Simulation summary

AlCuNi [P3m1, #156] was studied in PET-OMat-S (machine-learned potential), where its unit cell volume equals 75.63 Å³ and its number of atoms in the cell equals 6.
NbRu₂Ti [P4/mmm, #123] was studied in PET-MAD-S 1.6 (machine-learned potential), where its unit cell volume equals 61.39 Å³, its number of atoms in the cell equals 4 and its volume per atom equals 15.35 Å³.
AgBi₄Rh₇Se₁₁Sn [R3, #146] was studied in r²SCAN+rVV10, where its unit cell volume (hexagonal axes) equals 1460 Å³, its number of formula units Z equals 3 and its volume per atom equals 20.28 Å³.
Within r²SCAN+U, Mg₃Mn₄O₈ [R3̄m, #166] is found to have a unit cell volume (hexagonal axes) of 474.8 Å³ and a number of atoms in the cell of 45.
tellurium(VI) oxide (TeO₃) [Im3̄, #204] was studied in HSE06, where its unit cell volume equals 384.6 Å³ and its number of formula units Z equals 8.
Within PBEsol, Si₂TaTi [Pmm2, #25] is found to have a unit cell volume (Z = 1) of 59.36 Å³.
Within PBEsol, C₄NbTaTi₂ [P4mm, #99] is found to have a unit cell volume (8 atoms) of 83.95 Å³.
Within PBE, Cs2AgF4 [I4/mmm] is found to have a unit cell volume (14 atoms) of 305.3 Å³ and a volume per atom of 21.81 Å³.
In₅LaRh [P4/mmm, #123] was studied in r²SCAN, where its unit cell volume equals 169.4 Å³ and its number of formula units Z equals 1.
bismuth orthotantalate (BiTaO₄) [I4₁/amd, #141] was studied in r²SCAN, where its unit cell volume (Z = 4) equals 378.7 Å³ and its volume per atom equals 15.78 Å³.
silicon dioxide (SiO₂) [Pccn, #56] was studied in optB88-vdW, where its unit cell volume equals 330.8 Å³ and its number of atoms in the cell equals 24.
Within SevenNet-l3i5 (machine-learned potential), PtSrTa [P4/nmm, #129] (remark: doubtful: it relaxed to a cell whose proportions differ from the given one's by over 8%) is found to have a unit cell volume of 144.6 Å³ and a number of formula units Z of 2.
Al₂Ni [I4/mmm, #139] was studied in PBEsol, where its unit cell volume equals 79.07 Å³ and its number of atoms in the cell equals 6.
Within PBEsol, GeNbSc [P4/nmm, #129] is found to have a unit cell volume of 110.8 Å³, a number of atoms in the cell of 6 and a volume per atom of 18.46 Å³.
Ca₂S₄Zr [Pnma, #62] was studied in r²SCAN+rVV10, where its unit cell volume (28 atoms) equals 625.8 Å³.
Within PBE, TiRu2IrO8 [Pmmm] is found to have a unit cell volume (Z = 1) of 129.4 Å³.